DFT results

At the HSE06 level, IrCuIn4 (P4/mmm) shows a volume of the conventional unit cell of 127.2 Å³ and a number of formula units Z of 1.
According to r²SCAN, Ta12P7 (P-6) has a volume of the conventional unit cell of 294.1 Å³ and a number of formula units Z of 1.
According to HSE06, ZrMnAu4 (C2/m) has a volume of the conventional unit cell of 216.6 Å³ and a number of atoms in the cell of 12.
According to r2SCAN+rVV10, C8H15NO2 (P-1) has a volume of the conventional unit cell of 378.0 Å³ and a number of atoms in the cell of 52.